Q: What does hybrid DFT (HSE06) give for Cs3MnCl5 (I4/mcm)?
A: The bulk modulus B0 is 11 GPa.

Task: estimate the DFT (r2SCAN) result for ST12 Ge (T = 600 K).
Answer: median free path of the heat carriers 160 nm, median phonon group velocity (heat-carrying modes) 2.7 km/s and thermal-conductivity-weighted median phonon lifetime 49 ps

Q: What does DFT (LDA) give for HfMgTi₂P₂ (#107) (remark: doubtful: the average over energy may be far from the value at the Fermi level itself, and can even change the other way)?
A: The DOS near EF (about ±0.2 eV) is 0.936 states/eV per atom.

Task: estimate the r²SCAN with HSE06 band edges result for a LaS contact on ZnO(0001) (remark: this method failed its lab check).
Answer: Ec − EF at the interface 0.44 eV and EF − Ev at the interface 2.06 eV

Task: estimate the r²SCAN+rVV10 result for K₄NdAc₃S₈ (#166).
Answer: CBM effective mass 0.68 m0

Q: What does r²SCAN+rVV10 give for Pd(111) on Li₃As(0001) (remark: this method failed a lab check: work of separation)?
A: The work of interfacial separation is 1.69 J/m^2.

Task: estimate the r²SCAN+D3(BJ) result for CuAg₃Br₄ (#215) (remark: doubtful: it includes the strain energy of another functional's geometry).
Answer: ΔE_mix vs. F4̄3m CuBr and F4̄3m AgBr 2.440 meV/atom

Q: What does DFT (r2SCAN) give for CaNb₂O₃(PO₄)₂ (#15) (T = 300 K)?
A: The lattice thermal conductivity (κl) along [100] is 3.6 W m-1 K-1, the κL,b is 2.1 W m-1 K-1 and the c-axis phonon thermal conductivity kph is 3.1 W m-1 K-1.

Task: estimate the hybrid DFT (HSE06) result for KPH₂S₂ (#15).
Answer: calculated minimum direct band gap 4.68 eV and calculated fundamental gap including spin–orbit effects 4.56 eV

Q: What does DFT-PBEsol give for SrY₂Se₄ (#227)?
A: The CBM effective mass is 0.49 m0.

Q: What does DFT (r2SCAN) give for La₂CrN₄ (#62)?
A: The electron effective mass along a is 0.92 m0, the electron m* (∥ c) is 1.7 m0 and the me* along b is 2.1 m0.

Task: estimate the DFT (r2SCAN) result for AgCuCr4Se8 (F-43m).
Answer: C11 101 GPa, C12 62.6 GPa and C44 24.3 GPa

Q: What does DFT (r2SCAN) give for CoPt₈ (#139)?
A: The mean on-site force constant Φii of Co is 103 N/m and the mean on-site force constant Φii of Pt is 191 N/m.

Q: What does hybrid DFT (HSE06) give for ZnSb2Te (R3m)?
A: The calculated energy band gap is 0.28 eV.

Task: estimate the DFT (r2SCAN) result for K3TmF6 (P21/c).
Answer: mh* (⊥ ab plane) 15 m0 and hole mass along the b-axis 29 m0

Task: estimate the DFT (r2SCAN) result for CdGeBi₂ (#122).
Answer: frequency of the lowest Γ-point optical mode (negative values denote imaginary frequencies) 14.72 cm-1